Calculations on rock-salt barium polonide with PBEsol0 yield a cell volume V (8 atoms) of 354.2 Å³. With hybrid DFT (HSE06), we obtain for CaGa2Sb2O7 (R32) a cell volume V (hexagonal axes, Z = 3) of 577.7 Å³ and a volume per atom of 16.05 Å³. With DFT (r2SCAN), we obtain for LiBiTi2O6 (R3) a cell volume V (hexagonal axes, Z = 3) of 343.5 Å³. Calculations on BaMgF2Cl2 (Cm) with DFT (PBE) yield a cell volume V (Z = 4) of 527.5 Å³. With DFT (r2SCAN), we obtain for Ca3Hf3TaN8 (R-3m) a cell volume V (hexagonal axes, Z = 3) of 608.9 Å³. With r²SCAN+rVV10, we obtain for Zn2(BF4)As (I-42d) a cell volume V (32 atoms) of 545.3 Å³. Calculations on YTaP2Cl2 (P-6m2) with r²SCAN+D3(BJ) yield a cell volume V (6 atoms) of 123.8 Å³. Calculations on Ba6Ga2Bi (Immm) with DFT (r2SCAN) yield a cell volume V (36 atoms) of 1594 Å³.